Calculated properties

tetragonal ZrMoN (P4/nmm, #129), compare: mixture / RPBE against the same mixture relaxed again / RPBE energy relative to the mixture of competing phases: 22 meV/atom